Simulation summary

Formula, Theory, Remark, Result
Re(0001)/TaN-terminated ε-TaN-structured TaN(0001) interface, r²SCAN+rVV10, -, separation work 3.50 J/m2; work of adhesion (lesser of the work of separation and twice the metal surface energy) 3.50 J/m2; wetting angle 84.7 degrees; equilibrium interfacial distance d0 1.93 angstrom
"film of cubic BaO(100) on tetragonal PrSF(001), fit 2", r²SCAN+rVV10, -, ideal work of separation (W_sep) 0.358 J/m2; minimum interfacial distance 3.53 angstrom; interfacial dipole energy -1.31 eV
film of trigonal MgCl2(0001) on rhombohedral GeSb2Te4(0001), r²SCAN+rVV10, -, ideal work of separation (W_sep) 0.175 J/m2; minimum interfacial distance 3.72 angstrom; interfacial dipole energy -0.0336 eV
film of B2 PrCd(111) on face-centered cubic Pt(111), r²SCAN+rVV10, -, ideal work of separation (W_sep) 3.85 J/m2; minimum interfacial distance 2.79 angstrom; CPD -3.25 eV
film of cubic HfN(100) on cubic ThO2(110), r²SCAN+rVV10, this method failed a lab check: work of separation, ideal work of separation (W_sep) 1.12 J/m2
CuZn(110)/RuB2(110) interface, r²SCAN+rVV10, -, separation work 3.08 J/m2; work of adhesion (lesser of the work of separation and twice the metal surface energy) 3.08 J/m2; wetting angle 25 degrees; equilibrium interfacial distance d0 1.71 angstrom
film of cubic GaSb(110) on anti-K2NiF4-type Ca4P2O(001), r²SCAN+rVV10, -, ideal work of separation (W_sep) 0.493 J/m2; minimum interfacial distance 2.55 angstrom; interfacial dipole energy 2.22 eV
film of orthorhombic MoGe2(001) on tetragonal AlInP2(100) [zincblende (110)], r²SCAN+rVV10, this method failed a lab check: work of separation, ideal work of separation (W_sep) 1.86 J/m2
film of tetragonal BiOCl(001) on cubic MgTe2(110), r²SCAN+rVV10, -, ideal work of separation (W_sep) 0.32 J/m2; minimum interfacial distance 2.42 angstrom; interfacial dipole energy -0.16 eV
film of orthorhombic Zn2SnO4(100) [spinel (110)] on cubic ErNiSb(110), r²SCAN+rVV10, -, ideal work of separation (W_sep) 2.14 J/m2; minimum interfacial distance 2.06 angstrom
film of tetragonal CdSiAs2(101) on cubic BaSnO3(110), r²SCAN+rVV10, -, ideal work of separation (W_sep) 0.738 J/m2; minimum interfacial distance 2.21 angstrom; interfacial dipole energy 0.0798 eV
film of monoclinic Cu6Sn5(100) on cubic V3Sn(110), r²SCAN+rVV10, -, ideal work of separation (W_sep) 3.83 J/m2; minimum interfacial distance 2.49 angstrom; CPD 0.66 eV
P42/ncm AuI(001) on P212121 Rb2S5(001), r²SCAN+rVV10, -, ideal work of separation (W_sep) 0.21 J/m2; minimum interfacial distance 3.56 angstrom; interfacial dipole energy 0.05 eV
film of hexagonal CdS(10-10) on orthorhombic Ca2Ge(001), r²SCAN+rVV10, -, ideal work of separation (W_sep) 1.19 J/m2; minimum interfacial distance 2.57 angstrom; interfacial dipole energy 1.57 eV
"R-3m KLaTe2(10-14) on P42/mnm SnO2(100), fit 2", r²SCAN+rVV10, -, ideal work of separation (W_sep) 1.00 J/m2; minimum interfacial distance 2.30 angstrom; interfacial dipole energy -1.58 eV
"film of tetragonal AgYTe2(100) on TiO2(100) (P42/mnm), fit 2", r²SCAN+rVV10, -, ideal work of separation (W_sep) 0.682 J/m2; minimum interfacial distance 2.17 angstrom; interfacial dipole energy 0.330 eV
R-3m PdCoO2(01-12) on P-3m1 Ta2C(01-11), r²SCAN+rVV10, -, ideal work of separation (W_sep) 3.12 J/m2; minimum interfacial distance 1.97 angstrom; CPD 0.434 eV
film of tetragonal ZnF2(110) on orthorhombic AlO2H(100), r²SCAN+rVV10, -, ideal work of separation (W_sep) 1.08 J/m2; minimum interfacial distance 1.83 angstrom; interfacial dipole energy 1.06 eV
P63mc InN(10-10) on R-3m RbLuO2(0001), r²SCAN+rVV10, -, ideal work of separation (W_sep) 0.63 J/m2; minimum interfacial distance 3.13 angstrom; interfacial dipole energy 3.17 eV
Pnnm RuP2(001) on Pna21 ZnSiN2(120), r²SCAN+rVV10, -, ideal work of separation (W_sep) 2.55 J/m2; minimum interfacial distance 1.76 angstrom; interfacial dipole energy 0.476 eV
NiAl(110)/MgO(110) interface, r²SCAN+rVV10, this method failed a lab check: a work of adhesion's change between two substrates, separation work 2.02 J/m2; work of adhesion (lesser of the work of separation and twice the metal surface energy) 2.02 J/m2; wetting angle 89 degrees
P42/mmc PtS(101) on Fm-3m SnTe(100), r²SCAN+rVV10, -, ideal work of separation (W_sep) 0.897 J/m2; minimum interfacial distance 2.62 angstrom; interfacial dipole energy 0.982 eV
film of tetragonal Sn(100) on orthorhombic Pd3B(010), r²SCAN+rVV10, -, ideal work of separation (W_sep) 2.69 J/m2; minimum interfacial distance 2.68 angstrom; CPD -0.295 eV
film of orthorhombic Ca2Si(011) on cubic CdSe(110), r²SCAN+rVV10, -, ideal work of separation (W_sep) 1.34 J/m2; minimum interfacial distance 2.56 angstrom; interfacial dipole energy -1.96 eV
P63/mcm Sc5Si3(10-10) on Pbam PbZrO3(100), r²SCAN+rVV10, this method failed a lab check: work of separation, ideal work of separation (W_sep) 1.67 J/m2